Simulation summary

AlB2N3 in Imm2 by DFT (PBEsol) => unit-cell volume (Z = 2) 86.96 Å³
Mn6InGaC2 in Fm-3m, No. 225 by HSE06 hybrid DFT => volume of the conventional unit cell (40 atoms) 589.7 Å³, volume per atom 14.74 Å³
ordered Ga0.8Al0.2As in Cm, No. 8 by DFT (PBE) => unit-cell volume 474.6 Å³, number of atoms in the cell 20, volume per atom 23.73 Å³
Cd2Zn3STe4 in R3m, No. 160 by r2SCAN+rVV10 => cell volume (hexagonal axes) 862.6 Å³, number of formula units Z 3
CrB-type calcium monosilicide by DFT-LDA => cell volume V 179.0 Å³, number of atoms in the cell 8, volume per atom 22.38 Å³
LaY2AlO6 in R3 by SevenNet-l3i5+D3(BJ) (machine-learned potential) => unit cell volume (hexagonal axes, Z = 3) 384.8 Å³
In2BP3O12 in P63/m by HSE06+D3 => volume of the conventional unit cell (Z = 2) 447.5 Å³
Li3AsSSe3 in Cm, No. 8 by r2SCAN meta-GGA (remark: doubtful: the cell isn't fully relaxed) => cell volume 366.2 Å³, number of atoms in the cell 16
AgMn3Sn2S8 in R3m, No. 160 by r2SCAN meta-GGA => volume of the conventional unit cell (hexagonal axes) 886.6 Å³, number of formula units Z 3
KCr8O13 in R-3 by PBE+U => unit cell volume (hexagonal axes, 66 atoms) 745.1 Å³
Er3GaS6 in Cmc21 by r2SCAN meta-GGA => volume of the conventional unit cell 888.0 Å³, number of atoms in the cell 40
fluorite-type CuAl2 in Fm-3m by EAM (force field) => unit cell volume (Z = 4) 204.2 Å³
WOF4 in P-1 by PET-OMATPES (a learned potential that was trained on r2SCAN), at its own relaxed structure and not DFT's => volume of the conventional unit cell (24 atoms) 339.6 Å³
HfSiS4 in I4_1/amd, No. 141 by BEEF-vdW => volume of the conventional unit cell (24 atoms) 506.9 Å³
Cu4PtNi in Pm, No. 6 by DFT (PBEsol) => volume of the conventional unit cell 142.7 Å³, number of atoms in the cell 12
GeSb3 in R-3m by r2SCAN meta-GGA => volume of the conventional unit cell (hexagonal axes, Z = 6) 694.5 Å³
HfSeS in P3m1, No. 156 by r2SCAN+rVV10 => unit cell volume 71.34 Å³, number of formula units Z 1
PbB2SiO6 in R-3, No. 148 by HSE06 hybrid DFT => volume of the unit cell (hexagonal axes) 312.7 Å³, number of formula units Z 3
Mn4ZnGaC2 in P-6m2, No. 187 by DFT (PBEsol) => unit-cell volume (Z = 1) 85.49 Å³
Cs2Cu3SbF11 in Cm, No. 8 by r2SCAN+U => conventional cell volume (Z = 2) 569.2 Å³, volume per atom 16.74 Å³
VNi2Pt2 in C2/m, No. 12 by r2SCAN meta-GGA => unit cell volume 129.2 Å³, number of formula units Z 2
ErRe2 in P6_3/mmc, No. 194 by r2SCAN meta-GGA => unit cell volume 218.6 Å³, number of formula units Z 4
Zn2Pb2As3P in C2, No. 5 by vdW-DF-cx => unit cell volume 426.5 Å³, number of formula units Z 2
Ba24Mn7GeO40 in I-4m2 by r2SCAN+U => volume of the conventional unit cell 2494 Å³, number of formula units Z 2, volume per atom 17.32 Å³